derived from HSE06, and from the study of self-trapping (r²SCAN, with the carrier's self-interaction removed), with any spin-orbit correction predicts that Sr3Hf2O7 in No. 68 has a calculated Eg (incl. any SOC shift) − small electron polaron level depth of 3.89 eV.